Formula, Space group, Case, Theory, Remark, Result, measured
Y2Ni2GeSi, P-6m2, -, DFT-PBEsol, without LO-TO splitting, top optical phonon 323 cm-1, -
Ba9Y2Si6O24, R-3, -, DFT (r2SCAN), -, computed least direct gap slope with log volume -4.01 eV; hydrostatic bulk modulus 80.3 GPa, -
K4ZnAs2, R-3m, -, "the study of doping limits (r2SCAN, against HSE06's band edges)", -, n-type doping limit below the conduction-band bottom -0.97 eV; p-type doping limit above the valence-band top 0.60 eV, -
PdPtNi2GeSi, P4mm, -2.4% uniaxial strain along [110], DFT (r2SCAN), -, mean transverse strain 0.708 %, -
Na4GaCl5, C2/m, -, DFT (r2SCAN), -, mean Bader basin volume (Na) 9.3 Å³; mean Bader basin volume (Ga) 22.7 Å³; mean Bader basin volume (Cl) 34.5 Å³, -
Co4PdGa2Al3, P4/mmm, neutral Ga vacancy, DFT (r2SCAN), -, change of the net moment by a vacancy 0.00 μB, -
EuCu6P2, P4/mmm, -, DFT (r2SCAN), -, resistivity times mean free path along worst axis 17.0 ×10⁻¹⁶ Ω m²; spin polarisation of current -17 %, -
(11-1)-oriented Ag2In2GeSe6 surface, Cc, -, r2SCAN+rVV10, -, surface energy 0.42 J/m2, -
Zr3PdCu2Al3, P-62m, -, DFT (r2SCAN), -, resistivity times mean free path along worst axis 38.0 ×10⁻¹⁶ Ω m², -
zinc-blende GaAs, F-43m, O dopant on an As site, DFT (r2SCAN), -, metastable transition level above valence band (+1/0) 0.76 eV, -
La2MnAgAs2O2, P-4m2, -, DFT (r2SCAN), -, shear modulus 35.8 GPa; Young's modulus 92.5 GPa; Poisson ratio 0.29; density 6.59 g/cm³; hydrostatic bulk modulus 71.9 GPa; universal anisotropy index 0.61, -
Co79Si5B16 glass, -, -, DFT (r2SCAN), a learned potential made the glass, harmonic heat capacity (500 K) 0.476 J/(g K); harmonic heat capacity (600 K) 0.484 J/(g K), -
Ba2SrCa, Imm2, -, hybrid DFT (HSE06), -, volume 57.6 Å³/atom, -
CaYCuS3, Pnma, -, DFT (r2SCAN), -, mean Bader charge (Ca) 1.54 e; mean Bader charge (Y) 2.00 e; mean Bader charge (Cu) 0.37 e; mean Bader charge (S) -1.30 e, -
LaScO3/La0.5Bi0.5Al0.25Sc0.75O3 on La0.5Bi0.5Al0.25Sc0.75O3(001), -, -, a dielectric-dependent hybrid with spin–orbit coupling, -, hole barrier from the first layer into the second -0.722 eV; computed first layer's gap 6.206 eV; computed second layer's gap 4.074 eV, -
MgNiZn, I4mm, -, DFT (r2SCAN), -, field gradient Vzz (Mg) 0.04 ×10²¹ V/m²; field gradient's asymmetry (Mg) 0.00; quadrupole coupling size (Mg) 0.216 MHz; highest NQR line (Mg) 0.065 MHz; field gradient Vzz (Ni) 0.24 ×10²¹ V/m²; field gradient's asymmetry (Ni) 0.00, -
wurtzite CdSe, P63mc, -, DFT-PBE, the highest polar mode's, TO phonon at Γ 157 cm⁻¹, "zone-centre TO phonon 21 meV (wurtzite, 300 K, E1)"
CuVO3, Im-3, -, DFT (r2SCAN), -, net moment 0.00 μB/atom, -
TiCoCuGa, F-43m, -, DFT (r2SCAN), -, mean spins with what they induce (Co) 1.14 μB, -
CoSbF5, C2/c, -, r2SCAN+U, -, Neel temperature 6.5 K; mean field temperature 25 K; Curie Weiss temperature -24 K; magnon bandwidth 4.4 meV; fastest magnon speed 2.4 km/s; slowest magnon speed 0.44 km/s, -
NbAl3, Pm-3m, -, DFT (r2SCAN), -, lowest optical phonon at the zone centre (negative if imaginary) 221.9 cm⁻¹, -
Fm-3m CrN(100) on F-43m CdS(100), -, -, r2SCAN+rVV10 with HSE06 band edges, -, valence offset (film less substrate) 1.24 eV; conduction offset (film less substrate) 0.753 eV, -
LiAgIn2Se4, I-4, -, hybrid DFT (HSE06), -, computed least direct gap 1.81 eV; computed band gap with spin-orbit coupling 1.73 eV, -
Mg4Zn3In, P4/mmm, -, DFT (r2SCAN), -, unscreened plasma energy of free electrons 8.82 eV; lowest plasmon 11.66 eV; plasmonic quality −ε1/ε2 at 633 nm 2.1; sunlight absorbed by an opaque piece 14 %; daylight through a 10 nm film 21 %; width of hyperbolic range 0.00 eV, -
Zn(NH3)2Se4, P21, -, HSE06 with spin–orbit coupling, -, "undoped conductivity over relaxation time (best conducting, 900 K) 0.00034 ×10¹⁸ per Ω m s; undoped conductivity over relaxation time (second, 900 K) 0.00015 ×10¹⁸ per Ω m s; undoped conductivity over relaxation time (third, 900 K) 5.5e-05 ×10¹⁸ per Ω m s", -
YAgSe2, P-42_1m, -, DFT (r2SCAN), -, energy above hull 0.0 meV/atom; cohesive energy 4.45 eV/atom; density 5.98 g/cm³, "YAgSe2 (orthorhombic, AgErSe2 type, P212121): density 5.79 g/cm³ (X-ray density)"
Cs2Mg2SnTe4, C2/m, -, PBEsol+U, -, computed smallest direct gap 1.478 eV, -
B-Ta2O5, C2/c, interstitial Ti, r2SCAN with HSE06 band edges, -, transition level above valence band (+1/0) 4.19 eV; transition level below conduction band (+1/0) 0.50 eV, -
TeS, P1, -, r2SCAN+rVV10 and r2SCAN, signs depend on the cell's orientation, piezoelectric strain coefficient (d11) -101 pC/N; piezoelectric strain coefficient (d12) 71.7 pC/N; piezoelectric strain coefficient (d13) 4.6 pC/N; piezoelectric strain coefficient (d14) 44.9 pC/N; piezoelectric strain coefficient (d15) -5.7 pC/N; piezoelectric strain coefficient (d16) 33.6 pC/N, -
LuY7O12, I2_12_12_1, -, DFT (r2SCAN), -, volume 14.8 Å³/atom, -
Hf4GeSb7, Pm, -, DFT (r2SCAN), -, mean Bader charge (Hf) 1.50 e; mean Bader charge (Ge) -0.60 e; mean Bader charge (Sb) -0.77 e, -
B4 ZnO, -, Cl dopant on an O site complexed with the Zn vacancy, PBE0, -, transition level above valence band (+1/0) 0.78 eV; transition level above valence band (0/-1) 1.15 eV, -